First-principles data

DFT (LDA) run on Ag2InMg8(010) slab [No. 44], 14.2 Å thick finished: vacuum work function = 3.26 eV
r²SCAN+rVV10 run on S2TeY4(0001) slab [No. 166] finished: vacuum work function = 3.53 eV
DFT-r2SCAN run on CrB4 [Pnnm], (010) surface, ending in B over B and Cr finished: vacuum work function = 5.51 eV
PBEsol+D3(BJ) run on CuP2 [P21/c], (001) surface, 3.4 Å film finished: vacuum work function = 5.26 eV
DFT-PBEsol run on CaMgIn [P-62m], (10-10) surface, 20.7 Å film finished: vacuum work function = 3.19 eV
DFT-r2SCAN run on Cu13Ge3MoS16(111) slab [No. 218], outermost layer 3 Cu (out of Cu13Ge3), subsurface 6 S (out of 16 S) and Mo finished: vacuum work function = 5.50 eV
DFT-r2SCAN run on TiFeCoGa [F-43m], (110) surface, ending in TiFeCoGa over TiFeCoGa finished: vacuum work function = 4.51 eV
DFT (LDA) run on BY(100) slab [No. 63], 7.0 Å thick finished: vacuum work function = 3.97 eV
r²SCAN+rVV10 run on Ca7Tl2AlO2 [Cmmm], (110) surface finished: vacuum work function = 2.74 eV
DFT-r2SCAN run on Ca5InPd2(110) slab [No. 140], outermost layer Pd, subsurface 2 Ca finished: vacuum work function = 3.23 eV
DFT-r2SCAN run on V2Ru3In [P-3m1], (10-12) surface finished: vacuum work function = 4.62 eV
DFT-r2SCAN run on Mg2Zn(130) slab [No. 72] finished: vacuum work function = 3.80 eV
DFT-PBEsol run on LiNbIrAl [F-43m], (110) surface, 6.5 Å film finished: vacuum work function = 3.79 eV
DFT-r2SCAN run on Mn2Pd5Sn(041) slab [No. 55] finished: vacuum work function = 4.62 eV
DFT-r2SCAN run on LaMgNi4 [F-43m], (111) surface, ending in half a plane of Ni over La finished: vacuum work function = 2.74 eV
r²SCAN+rVV10 run on Zr2NbTe7 [I4/mmm], (112) surface finished: vacuum work function = 5.18 eV
HISS run on S2SnZn, two-dimensional (2D) nanosheet, bilayer, one layer rotated by 180°, S directly above S (remark: doubtful) finished: vacuum work function = 3.20 eV
DFT-r2SCAN run on HfSe8Ti2V, iodine substitutional on selenium (next to 1 Hf and 2 Ti) in a sheet, on 1 of 16 sublattice sites (remark: doubtful: the k-mesh, or the interpolation on it, may be too coarse) finished: vacuum work function = 5.75 eV
DFT-r2SCAN run on AlIr4Zn3(211) slab [No. 229] finished: vacuum work function = 4.85 eV
DFT (LDA) run on AlFe2Mo(110) slab [No. 225], 8.2 Å thick (remark: not the ground state; doubtful) finished: vacuum work function = 4.95 eV
r²SCAN+U run on CaCo4Cu3O12(110) slab [No. 204], outermost layer 2 O, subsurface O finished: vacuum work function = 6.55 eV
DFT-r2SCAN run on Ag8Ca19N7(311) slab [No. 225], outermost layer Ca2Ag (out of Ca7Ag), subsurface N, Ag, 5 Ca (out of Ca7Ag) and 2 N finished: vacuum work function = 2.97 eV
DFT-r2SCAN run on BaCu2Ga(11-26) slab [No. 166] finished: vacuum work function = 2.85 eV
DFT-r2SCAN run on ThCr2Si2-type Co2Si2Sr(103) slab [No. 139], ISPIN = 1 finished: vacuum work function = 3.48 eV
DFT-r2SCAN run on orthorhombic P2W(010) slab, outermost layer P, subsurface W finished: vacuum work function = 4.95 eV
DFT-r2SCAN run on Au5V(010) slab [No. 65], outermost layer 2 Au, subsurface VAu finished: vacuum work function = 4.94 eV
DFT-r2SCAN run on InLaPt(0001) slab [No. 189], outermost layer La3Pt, subsurface Pt2In3 finished: vacuum work function = 2.64 eV
DFT-r2SCAN run on CoGa4(100) slab [No. 229], outermost layer 4 Ga, subsurface Co finished: vacuum work function = 4.21 eV
DFT-r2SCAN run on Nb2Mn3Al [P63/mmc], (0001) surface finished: vacuum work function = 4.17 eV
r²SCAN+rVV10 run on As3Bi4S(10-1) slab [No. 6], outermost layer 2 As, subsurface 2 Bi finished: vacuum work function = 4.00 eV
DFT-r2SCAN run on Cu2O3Sn(132) slab [No. 44], outermost layer SnO (out of SnO2), subsurface CuO finished: vacuum work function = 4.83 eV
DFT-r2SCAN run on B2Cr(0001) slab [No. 194], outermost layer Cr, subsurface 2 B finished: vacuum work function = 5.10 eV [expt.: B2Cr (P6/mmm): work function = 3.2 eV (298 K)]